First-principles data

1. Li7VN4 [P42/nmc]: derived from the RPA on formation and cohesion (on PBEsol's orbitals) formation energy per nitrogen atom in the random phase approximation -2.43 eV